| crystal | space group | functional | result |
|---|---|---|---|
| tetragonal Y2NbPt3Si4 | P-4m2, no. 115 | r2SCAN meta-GGA | Vzz(Y) -1.93 ×10²¹ V/m²; EFG asymmetry parameter η at the Y site 0.82; EFG asymmetry parameter η at the Nb site 0.00 |
| monoclinic La3Y2Co2 | C2/m, no. 12 | r2SCAN meta-GGA | Vzz(Y) 6.06 ×10²¹ V/m²; EFG asymmetry parameter η at the Y site 0.40; Vzz(Co) 3.19 ×10²¹ V/m²; EFG asymmetry parameter η at the Co site 0.56; absolute value of the nuclear quadrupole coupling constant of cobalt 32.4 MHz; highest ν_NQR(Co) 6.71 MHz |